Sr3In2As4 (Pnnm) by r2SCAN+rVV10 => second-order elastic constant C11 51.2 GPa, second-order elastic constant C12 27.7 GPa, second-order elastic constant C13 30.0 GPa, second-order elastic constant C22 91.5 GPa, second-order elastic constant C23 34.4 GPa, second-order elastic constant C33 100 GPa
Ti₄Nb₃Pd (Pmmm) by r²SCAN => second-order elastic constant C44 26.3 GPa, second-order elastic constant C55 34.9 GPa, second-order elastic constant C66 13.5 GPa
CoTa₂F₁₂ (P1̄) by r2SCAN+U+rVV10 => second-order elastic constant C11 43.1 GPa, second-order elastic constant C12 13.2 GPa, second-order elastic constant C13 12.4 GPa, second-order elastic constant C22 62.7 GPa, second-order elastic constant C23 18.3 GPa, second-order elastic constant C33 38.7 GPa
Sc₅ZrAl₃ (P6₃/mcm) by r²SCAN => second-order elastic constant C11 150 GPa, second-order elastic constant C12 65.1 GPa, second-order elastic constant C13 29.2 GPa, second-order elastic constant C33 154 GPa, second-order elastic constant C44 55.1 GPa
C₁₃H₂₃N₃O₃ (P1) by r2SCAN+rVV10 => second-order elastic constant C24 1.0 GPa, second-order elastic constant C25 -0.5 GPa, second-order elastic constant C26 -0.5 GPa, second-order elastic constant C34 -0.4 GPa, second-order elastic constant C35 1.1 GPa, second-order elastic constant C36 -0.5 GPa
HfTi₂Ir₂In₃ (Amm2) by r²SCAN => second-order elastic constant C11 240 GPa, second-order elastic constant C12 89.3 GPa, second-order elastic constant C13 86.4 GPa, second-order elastic constant C22 247 GPa, second-order elastic constant C23 125 GPa, second-order elastic constant C33 236 GPa
Sc₅HfN₄ (C2/m) by r²SCAN => second-order elastic constant C44 78.0 GPa, second-order elastic constant C55 107 GPa, second-order elastic constant C66 125 GPa, second-order elastic constant C15 -13.2 GPa, second-order elastic constant C25 1.7 GPa, second-order elastic constant C35 3.6 GPa
Sc₂Mn₂C₃ (C2/m) by r²SCAN => second-order elastic constant C44 75.1 GPa, second-order elastic constant C55 92.6 GPa, second-order elastic constant C66 104 GPa, second-order elastic constant C15 -9.4 GPa, second-order elastic constant C25 16.2 GPa, second-order elastic constant C35 21.9 GPa
LiGeBS₄ (I4̄) by r²SCAN => second-order elastic constant C16 -4.5 GPa
Y₆CN₂ (C2/m) by r2SCAN+rVV10 => second-order elastic constant C46 25.4 GPa
CsNp(SO4)2 (P21/c) by r²SCAN => second-order elastic constant C11 59.4 GPa, second-order elastic constant C12 22.4 GPa, second-order elastic constant C13 28.4 GPa, second-order elastic constant C22 32.7 GPa, second-order elastic constant C23 22.0 GPa, second-order elastic constant C33 68.5 GPa
ZnGeAs2 (P-4m2) by r²SCAN => second-order elastic constant C11 134 GPa, second-order elastic constant C12 24.1 GPa, second-order elastic constant C13 50.2 GPa, second-order elastic constant C33 112 GPa, second-order elastic constant C44 55.2 GPa, second-order elastic constant C66 29.7 GPa
CuScTe₂ (C2/m) by r2SCAN+rVV10 => second-order elastic constant C44 25.9 GPa, second-order elastic constant C55 26.7 GPa, second-order elastic constant C66 36.1 GPa, second-order elastic constant C15 6.0 GPa, second-order elastic constant C25 -5.4 GPa, second-order elastic constant C35 -3.2 GPa
MgCo5Zn7 (Imm2) by r²SCAN => second-order elastic constant C44 17.2 GPa, second-order elastic constant C55 34.5 GPa, second-order elastic constant C66 47.3 GPa
AgBi4F13 (I-4) by r²SCAN => second-order elastic constant C11 84.2 GPa, second-order elastic constant C12 33.6 GPa, second-order elastic constant C13 35.2 GPa, second-order elastic constant C33 99.7 GPa, second-order elastic constant C44 25.4 GPa, second-order elastic constant C66 34.1 GPa
MgAg₈Ga₂ (C2/m) by r²SCAN => second-order elastic constant C44 48.4 GPa, second-order elastic constant C55 14.6 GPa, second-order elastic constant C66 44.0 GPa, second-order elastic constant C15 -10.3 GPa, second-order elastic constant C25 -2.2 GPa, second-order elastic constant C35 9.2 GPa
(C₆H₈N₂)(C₆Br₂F₄) (P1̄) by r2SCAN+rVV10 => second-order elastic constant C24 5.7 GPa, second-order elastic constant C25 3.0 GPa, second-order elastic constant C26 -0.9 GPa, second-order elastic constant C34 8.1 GPa, second-order elastic constant C35 7.2 GPa, second-order elastic constant C36 4.7 GPa
WMo₃Se₂S₆ (P3m1) by r2SCAN+rVV10 => second-order elastic constant C11 226 GPa, second-order elastic constant C12 56.0 GPa, second-order elastic constant C13 10.6 GPa, second-order elastic constant C33 49.3 GPa, second-order elastic constant C44 15.7 GPa, second-order elastic constant C14 0.0 GPa
BaMnSe₃ (P6₃/mmc) by r2SCAN+rVV10 (remark: elastically unstable) => second-order elastic constant C11 78.7 GPa, second-order elastic constant C12 31.0 GPa, second-order elastic constant C13 24.8 GPa, second-order elastic constant C33 82.5 GPa, second-order elastic constant C44 -5.3 GPa
SrRuF₆ (P1̄) by r²SCAN => second-order elastic constant C24 6.1 GPa, second-order elastic constant C25 5.6 GPa, second-order elastic constant C26 1.4 GPa, second-order elastic constant C34 4.3 GPa, second-order elastic constant C35 4.0 GPa, second-order elastic constant C36 4.3 GPa
Rb2(H3PO4)(SeO4) (Pc) by r²SCAN => second-order elastic constant C46 -0.8 GPa
Na₂Si₃O₇ (sodium trisilicate) (C2/c) by r²SCAN => second-order elastic constant C11 320 GPa, second-order elastic constant C12 99.4 GPa, second-order elastic constant C13 50.9 GPa, second-order elastic constant C22 255 GPa, second-order elastic constant C23 5.2 GPa, second-order elastic constant C33 185 GPa
Mg₃FeSi₂O₈ (P2₁/c) by r2SCAN+U => second-order elastic constant C46 -1.4 GPa
LaPd₄Si₂ (P4₂/mnm) by r²SCAN => second-order elastic constant C11 183 GPa, second-order elastic constant C12 118 GPa, second-order elastic constant C13 126 GPa, second-order elastic constant C33 202 GPa, second-order elastic constant C44 72.9 GPa, second-order elastic constant C66 55.0 GPa